{"formula": "Sr2SeTe", "sg": "R-3m", "xc": "PBEsol", "conventional cell volume (hexagonal axes, 12 atoms) [Å³]": 393.3}
{"formula": "B4HfIr3", "sg": "P6_3/m, No. 176", "xc": "r²SCAN", "cell volume V [Å³]": 174.6, "number of atoms in the cell": 16, "volume per atom [Å³]": 10.91}